DFT results

r²SCAN+rVV10 gives monoclinic AgGaTeS(010) (Cc) (Ag termination above Te) a specific surface energy of 0.45 J/m^2.